Compound, Symmetry, Theory, Result
Ho1 In1 Pt4, #216, r²SCAN, In 5p electron count per atom (filled states) 1.9; mean energy of the filled indium 5p states measured from the Fermi level -4.29 eV
Ga3 La2 Pd1 Zn4, #115, r²SCAN, La 5d electron count per atom (filled states) 2.3; mean energy of the filled lanthanum 5d states measured from the Fermi level -2.29 eV; La 4f electron count per atom (filled states) 0.2; mean energy of the filled lanthanum 4f states measured from the Fermi level -1.60 eV; Pd 4d electron count per atom (filled states) 9.4; mean energy of the filled palladium 4d states measured from the Fermi level -3.08 eV
C2 Hf3 Se2 Ti1, #156, r²SCAN, Hf 5d electron count per atom (filled states) 3.0; Ti 3d electron count per atom (filled states) 2.8; mean energy of the filled titanium 3d states measured from the Fermi level -2.81 eV; C 2p electron count per atom (filled states) 3.4; mean energy of the filled carbon 2p states measured from the Fermi level -3.86 eV; Se 4p electron count per atom (filled states) 4.5
Br6 I1 Nb3 S1, #156, r²SCAN+rVV10, Nb 4d electron count per atom (filled states) 4.0; mean energy of the filled niobium 4d states measured from the valence band edge -2.49 eV; S 3p electron count per atom (filled states) 4.3; mean energy of the filled sulfur 3p states measured from the valence band edge -3.08 eV; I 5p electron count per atom (filled states) 5.2; mean energy of the filled iodine 5p states measured from the valence band edge -2.71 eV
Ho2(CO3)3, I213, r²SCAN, Ho 5d electron count per atom (filled states) 1.1; mean energy of the filled holmium 5d states measured from the valence band edge -3.03 eV; C 2p electron count per atom (filled states) 1.4; mean energy of the filled carbon 2p states measured from the valence band edge -5.24 eV; O 2p electron count per atom (filled states) 4.7; mean energy of the filled oxygen 2p states measured from the valence band edge -2.52 eV
Cu2 Fe3 O24 P6 Te1, #1, r²SCAN+U, Cu 3d electron count per atom (filled states) 9.5; mean energy of the filled copper 3d states measured from the valence band edge -2.73 eV; Fe 3d electron count per atom (filled states) 5.6; mean energy of the filled iron 3d states measured from the valence band edge -7.33 eV; P 3p electron count per atom (filled states) 1.0; mean energy of the filled phosphorus 3p states measured from the valence band edge -6.83 eV
Ba3 Ge4 Ir4, #217, r²SCAN, Ge 4p electron count per atom (filled states) 3.1; mean energy of the filled germanium 4p states measured from the Fermi level -3.06 eV
As1 Bi1 Cs4 Cu2, #38, r²SCAN+rVV10, Bi 6p electron count per atom (filled states) 4.6; mean energy of the filled bismuth 6p states measured from the valence band edge -1.17 eV; As 4s electron count per atom (filled states) 1.8; mean energy of the filled arsenic 4s states measured from the valence band edge -9.86 eV; As 4p electron count per atom (filled states) 4.6; mean energy of the filled arsenic 4p states measured from the valence band edge -1.52 eV